Within r²SCAN, CaLaPd<sub>2</sub>In<sub>4</sub> (space group #38) is found to have a ΔH<sub>f</sub> of -0.75 eV per atom. Within r²SCAN, Hf<sub>2</sub>SiP<sub>3</sub> (space group #115) is found to have a CIELAB lightness L* of 74, a CIELAB a* of -2, a CIELAB b* of -1 and a colour coordinate C* (CIELAB) of 2. Co<sub>3</sub>Rh<sub>2</sub>Ir<sub>4</sub> (space group #12) was studied in r²SCAN, where its plasma frequency equals 5.11 eV, its root mean square (RMS) electron velocity on the Fermi surface equals 3.69 ×10⁵ m/s, its product of electrical resistivity ρ and carrier mean free path λ equals 7.66 ×10⁻¹⁶ Ω m², its smallest principal plasma frequency equals 4.00 eV, its plasma frequency along the direction where it is highest equals 6.46 eV and its ρλ product along the best axis equals 5.13 ×10⁻¹⁶ Ω m². A neutral Fe vacancy in FeCo7 (space group Fmmm) (Fe-rich) was studied in r²SCAN, where its energy of formation equals 1.91 eV. Ba4MnSn3O12 (space group Im-3m) was studied in r2SCAN+U, where its mean atomic volume equals 13.6 Å³/atom. Within PBEsol+U, CaCu<sub>3</sub>Si<sub>3</sub>GeO<sub>12</sub> (space group #148) (remark: doubtful: it includes the strain energy of another functional's geometry) is found to have a mixing energy relative to CaCu<sub>3</sub>Ge<sub>4</sub>O<sub>12</sub> and CaCu<sub>3</sub>Si<sub>4</sub>O<sub>12</sub> in the Im-3 structure of 8.338 meV atom⁻¹. Within r2SCAN+SOC, electrons in WGe2 (space group I4/mmm) (remark: The undoped crystal's own electrons and holes change the coefficient by 10 μV/K or more up to 10²¹ per cm³ at 300 K, up to 10²¹ at 600 K and up to 10²¹ at 900 K, and the second set's often at heavier doping and lower temperature too. Those values hang on the overlap, and on giving electrons and holes the same relaxation time. HSE06 gives these bands no gap) is found to have a thermopower at 600 K for a doping level of 1e+18 cm⁻³ of -13 μV K⁻¹, a thermopower at 600 K for a doping level of 1e+19 cm⁻³ of -13 μV K⁻¹, a thermopower at 600 K for a doping level of 1e+20 cm⁻³ of -15 μV K⁻¹ and a thermopower at 600 K for a doping level of 1e+21 cm⁻³ of -31 μV K⁻¹. Within PET-OMat-S (machine-learned potential), AgCuTlInSe4 (space group I-4) (remark: without LO-TO splitting) is found to have a highest optical phonon frequency at Γ of 195 cm-1. Sn<sub>2</sub>Mo<sub>3</sub>O<sub>8</sub> (space group #160) was studied in r²SCAN, where its crystallographic density D<sub>x</sub> equals 5.32 g/cm3, its energy above the convex hull of competing phases equals 9 meV atom⁻¹ and its atomisation energy per atom equals 5.43 eV per atom. Within r2SCAN+rVV10, RbDy2Cl7 (space group Pnma) (at 300 K) is found to have a lattice thermal conductivity along the a axis of 0.29 W/(m·K), a b-axis lattice thermal conductivity of 1.0 W/(m·K) and a κ<sub>L</sub> along c of 0.73 W/(m·K). Within HSE12, MnCo<sub>2</sub>In (space group #225) (remark: doubtful) is found to have a lowest zone-center optical phonon frequency (negative if imaginary) of 161.1 cm-1. The (01-11) surface of PbNb2O6 (space group P-3) was studied in r²SCAN, where its surface energy equals 0.55 J m⁻². Within PBE0, the N<sub>O</sub>-V<sub>Al</sub> complex in α-aluminum(III) oxide (remark: N_O–v_Al can rearrange into a lower defect) is found to have an acceptor level (0/-) above E<sub>v</sub> of 2.90 eV and a transition level (-/3-) above E<sub>v</sub> of 3.41 eV. Within PBEsol+DMFT at 600 K with a fixed double counting, paramagnetic, Ti<sub>3</sub>MoMn<sub>4</sub> (space group #229) (double counting: fixed, bands: pbesol, kelvin: 600) is found to have a DMFT bandgap E<sub>g</sub> in the PM phase of 0.0 eV, a DFT+DMFT mass enhancement factor of 1.34, a γ per formula unit (DMFT) of 18.6 mJ/(mol K²), a maximum single-axis long-lived local moment of the paramagnetic phase from DMFT of 0.29 μ_B and a largest equal-time local moment ⟨m_z²⟩^(1/2) from dynamical mean-field theory (DMFT) of 1.92 μ_B. NaAgZnF<sub>4</sub> (space group #74) was studied in r²SCAN, where its V<sub>zz</sub>(Zn) equals -4.45 ×10²¹ V/m², its EFG asymmetry parameter η at the Zn site equals 0.66, its absolute value of the nuclear quadrupole coupling constant of zinc equals 13.1 MHz and its highest NQR transition frequency for Zn equals 3.68 MHz. Within AM05, Mg<sub>4</sub>ZnSeTe<sub>4</sub> (space group #160) (remark: doubtful: it includes the strain energy of another functional's geometry) is found to have a ΔH<sub>f</sub> of -0.76 eV per atom. Within r²SCAN, Na<sub>2</sub>SrCeF<sub>8</sub> (space group #119) is found to have a ΔH<sub>f</sub> of -3.76 eV per atom. Within PET-OMat-S (machine-learned potential), Ba<sub>2</sub>NiF<sub>6</sub> (space group #164) is found to have a mean atomic volume of 15.0 Å³/atom. Within r2SCAN+U+rVV10, Rb<sub>3</sub>Ag<sub>2</sub>MnBr<sub>8</sub> (space group #164) is found to have a ΔH<sub>f</sub> of -1.20 eV per atom. Holes in Ba2Nb2O7 (space group C2/m) was studied in r2SCAN+SOC, where its (S²σ/τ)_max at room temperature equals 9.4 ×10¹⁰ W/(m K² s), its (S²σ/τ)_max at T = 600 K equals 13 ×10¹⁰ W/(m K² s) and its (S²σ/τ)_max at T = 900 K equals 13 ×10¹⁰ W/(m K² s). VNi<sub>4</sub>Ge (space group #12) was studied in r²SCAN, where its elastic constant C<sub>11</sub> equals 363 GPa, its elastic constant C<sub>12</sub> equals 170 GPa, its elastic constant C<sub>13</sub> equals 125 GPa, its elastic constant C<sub>22</sub> equals 323 GPa, its elastic constant C<sub>23</sub> equals 158 GPa and its elastic constant C<sub>33</sub> equals 381 GPa. KYW2O8 (space group C2/m) was studied in r2SCAN with independent particles and HSE06's gap, at 589 nm, where its optical birefringence at λ = 589 nm (provided ħω is below the direct bandgap) equals 0.019 and its n at 589 nm (for ħω < direct E<sub>g</sub>) equals 2.08. In<sub>2</sub>Te<sub>5</sub> (diindium pentatelluride) (space group #12) was studied in r2SCAN+rVV10, where its effective mass of conduction electrons along a direction inclined 13° to the reciprocal lattice vector a* equals 0.20 m0, its electron effective mass along [010] equals 0.45 m0 and its m<sub>e</sub>* at 13° from c equals 0.74 m0. BiAlTeO<sub>6</sub> (space group #163) was studied in r²SCAN, where its phonon free energy F<sub>ph</sub>(50 K) equals 73 meV atom⁻¹, its phonon free energy F<sub>ph</sub>(100 K) equals 72 meV atom⁻¹, its phonon free energy F<sub>ph</sub>(200 K) equals 63 meV atom⁻¹, its phonon free energy F<sub>ph</sub>(298 K) equals 48 meV atom⁻¹, its phonon free energy F<sub>ph</sub>(600 K) equals -33 meV atom⁻¹ and its phonon free energy F<sub>ph</sub>(1000 K) equals -195 meV atom⁻¹.